Simulation summary

Compound, Space group, Case, Functional, Result
SrAlF5, P21/c, -, HSE06, calculated E_gap 9.8 eV
VMoSi2C4, P3m1, -, HSE06, average volume per atom 11 Å3/atom
CsCaCO3F, P-6m2, -, PBEsol, static dielectric constant κ 10
CoNi3Be4, Im-3m, -, r²SCAN, minimum over directions of the r2SCAN phonon-limited resistivity ρ at 300 K 3.67 micro-ohm cm; ratio of the largest to the smallest principal resistivity calculated with r2SCAN 1.00; ρ_ph(77 K) from Ziman's formula with r2SCAN 0.24 micro-ohm cm; temperature coefficient of the phonon-limited resistivity at 300 K in r2SCAN 0.456 % per K; r2SCAN Drude scattering time τ at 300 K 50.0 fs; plasma energy ħω_p (r2SCAN) 5.17 eV
CsNaMnCl4, P21/m, -, r²SCAN+U+rVV10, net magnetization 0.0 Bohr magnetons per atom
BiTeSe4, P2/m, (011) surface plane, r²SCAN+D3, E_vac − E_F 5.1 eV
Na3Mn2CrS6, C2/m, -, r²SCAN shifted to the HSE06 gap, calculated optical absorption onset relative to E_g 0.18 eV; direct optical absorption onset E_onset at 10 μm⁻¹ 1.23 eV; 589 nm absorption coefficient due to k-conserving transitions 5.9 per μm; photovoltaic efficiency limit of a 0.5 μm film from direct optical transitions 24.7 %
Sc2RhZn16, R3m, -, r²SCAN, interband ε_2 at 0.5 eV 131; interband ε_2 at 0.75 eV 74; interband ε_2 at 1 eV 47; interband ε_2 at 1.25 eV 31; interband ε_2 at 1.5 eV 22; interband ε_2 at 2 eV 20